Computed values

When Hf2NiGeSi [C2/m, #12] is calculated with r²SCAN, the absorptive part of the interband relative permittivity at 3 eV is 14 and the absorptive part of the interband relative permittivity at 5 eV is 11.

We ran r2SCAN+rVV10 on Tl3Dy3PaS8 [R-3m] (remark: 4f levels left out) and found that its ΔE_hull is 31 meV atom⁻¹, its calculated density is 6.38 g/cc and its net magnetic moment excluding 4f moments is 1 μB per formula unit.

We ran HSE06 on NdPdAs [P63/mmc, #194] and found that its Seebeck coefficient α at 300 K without doping is -12 uV/K, its Seebeck coefficient α at 600 K without doping is -14 uV/K and its Seebeck coefficient α at 900 K without doping is -12 uV/K.

We ran r²SCAN on BaRuO4 [I41/amd, #141] and found that its maximum on-site magnetic moment is 0.79 μB, its J_s is 0.00 T and its energy of the lowest non-ferromagnetic order relative to the ferromagnetic state is -13 meV per magnetic atom.

We ran r2SCAN shifted to the HSE06 gap + spin-orbit coupling on CsBe2SbCl8 [R-3, #148] and found that its E_onset (direct absorption, α = 1/μm) is 4.04 eV, its theoretical absorption onset relative to the band gap is 0.12 eV, its E_onset (direct absorption, α = 10/μm) is 4.04 eV, its direct absorption coefficient at 589 nm is 0.00 per μm and its maximum theoretical PV efficiency for a 0.5-micrometer-thick absorber (direct absorption only) is 0.0 %.

When S on F's site in Sb2F7 [P21/m] (site 2e at 0.34 0.25 0.62) is calculated with r2SCAN+rVV10 with HSE06 band edges (remark: further charges may be stable), the E_ZPL (electron capture, initial charge 0) is 2.94 eV, the E_rel (e⁻ capture at q = 0) is 1.10 eV, the mean energy of the phonons coupled to electron capture by a center of charge 0 is 56 meV, the lower-bound Huang-Rhys factor for capture of an electron by the defect with charge 0 is 19.7 and the emission maximum assuming radiative electron capture by a center of charge 0 is 1.84 eV.

We ran r2SCAN with HSE06 band edges on substitutional sulfur on the selenium site in pyrite-type FeSe2 and found that its transition level ε(+1/0) measured from the VBM is 1.21 eV and its transition level ε(+1/0) measured down from the CBM is 0.38 eV.

We ran r2SCAN+rVV10 on RbLiCeCl6 [P-31c, #163] and found that its ΔE_hull is 29 meV atom⁻¹, its cohesive energy is 3.90 eV/atom and its calculated density is 2.66 g/cc.

We ran r2SCAN + spin-orbit coupling on Mn2Pd9Au [P4/mmm, #123] and found that its magneto-crystalline anisotropy energy density K_MCA is -0.33 MJ/m³ and its magnetic anisotropy energy (MAE) is -0.19 meV per magnetic atom.

When Hf2TiInC [P4/mmm] is calculated with r²SCAN, the V_zz at the C nucleus is -0.50 ×10²¹ V/m² and the η_Q(C) is 0.00.

We ran r²SCAN on CaCd2In [Cmcm, #63] and found that its V_zz at the Ca nucleus is 1.00 ×10²¹ V/m², its η_Q(Ca) is 0.18, its absolute value of the nuclear quadrupole coupling constant of calcium is 0.985 MHz, its max. NQR freq. (Ca) is 0.210 MHz, its V_zz at the Cd nucleus is -3.71 ×10²¹ V/m² and its η_Q(Cd) is 0.13.

We ran r²SCAN on the (10-1) surface plane of Cs2Rb3KTa2O8 [P1, #1] and found that its specific surface energy is 0.3 J/m².

When YPt2Zn [Pnma] is calculated with r²SCAN, the L* is 78, the a* is 0.00, the CIELAB yellow-blue coordinate b* is -1 and the C* (CIELAB color) is 1.

We ran r2SCAN+U on Ba2CuZnCr2F14 [C2/c, #15] and found that its ΔE to next VB (same spin) is 0.00 eV and its energy separation between the spin-up and spin-down valence-band maxima is 0.96 eV.

We ran HSE06 on V3WSi2C6 [P3m1, #156] (at the lattice parameters of Nb3WSi2C6) and found that its density of states N(E) averaged over approximately E_F ± 0.4 eV is 0.335 states/eV per atom.

We ran r2SCAN+U on FeNbO4 [I41md, #109] and found that its maximum on-site magnetic moment is 4.00 μB, its J_s is 0.00 T and its energy of the lowest non-ferromagnetic order relative to the ferromagnetic state is -79 meV per magnetic atom.

When Tl2PbNp3S8 [R3m, #160] is calculated with r2SCAN+rVV10, the ΔE_hull is 109 meV atom⁻¹, the cohesive energy is 4.66 eV/atom, the calculated density is 6.18 g/cc and the energy of formation including the spin-orbit interaction is -1.253 eV/atom.

When substitutional magnesium on the lithium site in K2LiAlP2 [Ibam, #72] (growth conditions most conducive to defect formation) is calculated with r2SCAN with HSE06 band edges (remark: further charges may be stable), the formation energy for E_F in the middle of the band gap is 0.11 eV.

We ran LDA on Sc4GeAsTe2 [P2/m] and found that its density of states N(E) averaged over approximately E_F ± 0.4 eV is 0.364 states/eV per atom.

We ran HSE06 on Te substituting for Cl in a sheet of HfS2Cl2 (1 in 12) (remark: doubtful) and found that its E_vac − E_CBM is 5.0 eV.

We ran r2SCAN with HSE06 band edges on substitutional lithium on the magnesium site in bridgmanite (MgSiO3) (remark: further charges may be stable) and found that its luminescence band width at 300 K for capture of an electron by the defect with charge 0 is 0.86 eV.

We ran r2SCAN+rVV10 on In2BiSe [I41/amd, #141] and found that its elastic stiffness C11 is 110 GPa, its elastic stiffness C12 is 25.1 GPa, its elastic stiffness C13 is 28.3 GPa, its elastic stiffness C33 is 118 GPa, its elastic stiffness C44 is 15.7 GPa and its elastic stiffness C66 is 20.5 GPa.

When BaMgSbH [P3m1, #156] is calculated with r2SCAN+rVV10, the elastic stiffness C11 is 91.8 GPa, the elastic stiffness C12 is 30.4 GPa, the elastic stiffness C13 is 19.8 GPa, the elastic stiffness C33 is 41.7 GPa, the elastic stiffness C44 is 30.8 GPa and the elastic stiffness C14 is -10.0 GPa.

We ran r2SCAN+rVV10 on InGeSe3 [P-31m, #162] and found that its 4p orbital population per Se atom (occupied states) is 4.4 and its Se 4p-band center vs. VBM (occupied states) is -2.29 eV.

When C4H4CuIN2S [P-1] is calculated with r2SCAN+rVV10, the mean Cu Bader volume is 13.9 Å³, the mean C Bader volume is 9.2 Å³, the mean N Bader volume is 12.9 Å³, the mean H Bader volume is 5.2 Å³, the mean S Bader volume is 27.5 Å³ and the mean I Bader volume is 45.8 Å³.

When Rb2MnI4 [P21/m, #11] is calculated with r2SCAN+U+rVV10, the 4p orbital population per Rb atom (occupied states) is 6.0, the Rb 4p-band center vs. VBM (occupied states) is -10.07 eV, the 3d orbital population per Mn atom (occupied states) is 5.3, the Mn 3d-band center vs. VBM (occupied states) is -3.47 eV, the 5p orbital population per I atom (occupied states) is 5.6 and the I 5p-band center vs. VBM (occupied states) is -1.27 eV.

We ran r²SCAN on Cu2HfTe2Se [C2/m, #12] and found that its elastic stiffness C44 is 21.2 GPa, its elastic stiffness C55 is 19.2 GPa, its elastic stiffness C66 is 25.3 GPa, its elastic stiffness C15 is 13.1 GPa, its elastic stiffness C25 is 4.2 GPa and its elastic stiffness C35 is 2.5 GPa.

When substitutional scandium on the silicon site in silicon-nitrogen glass (42.9 at.% Si and 57.1 at.% N) (avg. over sites) is calculated with r²SCAN (remark: the same calculation in HSE06 failed its lab check in oxides; a learned potential made the glass), the transition level ε(0/−1) measured from the VBM is 0.26 eV.

When Ag2HgPbTe4 [I-42m, #121] is calculated with SevenNet-l3i5 (machine-learned potential), the minimum optical phonon frequency ω_min at the Γ point (imaginary modes negative) is 25.49 cm⁻¹.

We ran r²SCAN on Ba2OsO5(OH) [Cm, #8] and found that its electron effective mass m* is 2.80 m_e.

When the junction between InAlP (75% In) and InAsP (81.25% P) (substrate: InP(001)) is calculated with HSE06 + spin-orbit coupling, the conduction band step from the first layer to the second layer is -0.419 eV, the valence band step from the second layer to the first layer is -0.174 eV, the theoretical band gap of the first layer is 1.759 eV and the theoretical band gap of the second layer is 1.166 eV.

We ran r2SCAN+rVV10 on Rb2SiTe3 [C2/m, #12] and found that its m*_h,b is 0.94 m_e, its effective mass of holes along c* is 1.1 m_e and its m_h* along a is 2.6 m_e.